Computed values

With r²SCAN+rVV10 with HSE06 band edges, we obtain for trigonal Te(101̄0) on a monoclinic PbTi₃O₇(100) substrate a valence offset (film less substrate) of 1.10 eV and a conduction offset (film less substrate) of -1.77 eV.

With r2SCAN meta-GGA, we obtain for X1-thulium oxyorthosilicate a formation energy of -3.71 eV/atom.